Calculations on CaSnBi$_2$O$_8$ [Imm2] with mBEEF (remark: doubtful: it includes the strain energy of another functional's geometry) yield an E − E(Cmmm ordering) of 41.33 meV/atom.